{"compound": "Ni₃AuInBi", "space_group": "P3m1, no. 156", "method": "r2SCAN", "cell volume V (6 atoms) [Å³]": 93.42, "volume per atom [Å³]": 15.57}
{"compound": "BaCeW2N6", "space_group": "Amm2", "method": "r2SCAN", "unit-cell volume (20 atoms) [Å³]": 281.2}